DFT results

At the r2SCAN level, tetragonal Y2Cu3AgAl4 (space group No. 115) shows a nearest neighbours (Cu–Al) of 2.38 Å, a nearest neighbours (Ag–Al) of 2.52 Å and a nearest neighbours (Y–Cu) of 3.16 Å.